DFT results

CoAl4 in R-3m by PBEsol → DOS near E_F (about ±0.2 eV) 0.485 states/eV per atom, spin polarisation of the electronic states near the Fermi level -15.76 %, G_VRH 53.50 GPa, aggregate Young's modulus Y (VRH) 137.0 GPa, elastic stiffness constant C11 173.4 GPa, elastic stiffness constant C12 59.62 GPa
HfCu2 in No. 139, (110) surface, 9.2 Å thick layer by v2-sregTM → DOS near E_F (about ±0.2 eV) 0.431 states/eV per atom
PtAgCu2 in No. 65 by HSE06 → DOS near E_F (about ±0.2 eV) 0.215 states/eV per atom, average v_F 10.26 10⁵ m/s
Co3PtN in No. 221, (001) in-plane biaxial strain of +1% by vdW-DF-cx → DOS near E_F (about ±0.2 eV) 1.106 states/eV per atom, spin polarisation of the electronic states near the Fermi level -66.62 %, largest atomic spin magnetic moment 1.526 Bohr magnetons
Mo5Ru3 in No. 123 by HSE06 → DOS near E_F (about ±0.2 eV) 0.858 states/eV per atom
ErCo2Si2 in I4/mmm by HSE06 → DOS near E_F (about ±0.2 eV) 0.227 states/eV per atom, spin polarisation of the electronic states near the Fermi level 0.55 %, largest atomic spin magnetic moment 3.015 Bohr magnetons
SrRu2As2 in No. 139 by SCAN → DOS near E_F (about ±0.2 eV) 0.350 states/eV per atom
Sc4CoPt3 in No. 25 by r2SCAN → DOS near E_F (about ±0.2 eV) 0.722 states/eV per atom, spin polarisation of the electronic states near the Fermi level -2.32 %
Ca2InCuP2 in No. 187, same cell size and shape as Ca2AuCuP2 by LDA → DOS near E_F (about ±0.2 eV) 0.452 states/eV per atom
La4Ir3Zn in Pmm2 by v2-sregTM → DOS near E_F (about ±0.2 eV) 0.650 states/eV per atom
Mo2PtCu in No. 25 by LDA → DOS near E_F (about ±0.2 eV) 0.610 states/eV per atom, average v_F 3.736 10⁵ m/s
Ti2TaMn in No. 123, (110) surface, 16.8 Å thick layer by HISS → DOS near E_F (about ±0.2 eV) 0.584 states/eV per atom
OsCuAl in No. 129 by r2SCAN → DOS near E_F (about ±0.2 eV) 0.480 states/eV per atom
TiRhPtAu in No. 119, (100) surface, 5.9 Å thick layer by r2SCAN → DOS near E_F (about ±0.2 eV) 0.805 states/eV per atom
L10 VIr in P4/mmm by LDA → DOS near E_F (about ±0.2 eV) 1.093 states/eV per atom, average v_F 4.490 10⁵ m/s
Cr3Si4 in No. 139 by mBEEF → DOS near E_F (about ±0.2 eV) 0.361 states/eV per atom
NbW2S5Te in No. 8, (010) in-plane biaxial strain of -1% by vdW-DF → DOS near E_F (about ±0.2 eV) 0.365 states/eV per atom
TaAu5 in C2/m by vdW-DF3-opt1 → DOS near E_F (about ±0.2 eV) 0.409 states/eV per atom
Co2GaGe in No. 225, (001) in-plane biaxial strain of +3% by r²SCAN+SOC → DOS near E_F (about ±0.2 eV) 0.329 states/eV per atom, largest atomic spin magnetic moment 0.834 Bohr magnetons, largest single-atom μ_orb (magnitude) 0.028 Bohr magnetons
BaAg2AlTe4 in No. 121 by vdW-DF-cx → DOS near E_F (about ±0.2 eV) 0.404 states/eV per atom
Rh2NiPtAl4 in Amm2, at 10 GPa by PBEsol (remark: doubtful: the average over energy may be far from the value at the Fermi level itself, and can even change the other way) → DOS near E_F (about ±0.2 eV) 0.354 states/eV per atom
Co2Au2GaSb in No. 187 by PBEsol → DOS near E_F (about ±0.2 eV) 0.773 states/eV per atom
Co5Ru4Ni in No. 156 by PBEsol (remark: doubtful) → DOS near E_F (about ±0.2 eV) 1.141 states/eV per atom, spin polarisation of the electronic states near the Fermi level -16.15 %
ZrTaSnSe6 in No. 156 by HSE12s+SOC → DOS near E_F (about ±0.2 eV) 0.258 states/eV per atom
AgAu5Ga2Bi2 in P3m1 by PBEsol → DOS near E_F (about ±0.2 eV) 0.373 states/eV per atom
Pt7Cu in No. 225, under uniaxial strain of +2% in the [111] direction by LDA → DOS near E_F (about ±0.2 eV) 1.242 states/eV per atom
Zr2NbCo2 in No. 71 by rVV10 → DOS near E_F (about ±0.2 eV) 0.944 states/eV per atom
MgPd2Ag in No. 225 by r²SCAN+D3(BJ) → DOS near E_F (about ±0.2 eV) 0.185 states/eV per atom, total energy with respect to the P4/mmm structure 7.06 meV per atom
MoIr5 in No. 65 by PBEsol → DOS near E_F (about ±0.2 eV) 0.723 states/eV per atom, G_VRH 229.9 GPa, aggregate Young's modulus Y (VRH) 571.3 GPa, Poisson's ratio ν_H in the Hill approximation 0.243, v_L (polycrystal) 5.729 km s⁻¹, transverse elastic wave velocity in the polycrystal 3.340 km s⁻¹
Ge7Sn in P-43m by GFN1-xTB (tight binding) → DOS near E_F (about ±0.2 eV) 0.046 states/eV per atom, G_VRH 29.94 GPa, aggregate Young's modulus Y (VRH) 78.55 GPa, elastic stiffness constant C11 100.9 GPa, elastic stiffness constant C12 53.79 GPa, elastic stiffness constant C44 35.18 GPa
YIrZn in Cmcm by r²SCAN-L → DOS near E_F (about ±0.2 eV) 0.475 states/eV per atom
Ta5W3 in No. 123 by optB88-vdW → DOS near E_F (about ±0.2 eV) 0.886 states/eV per atom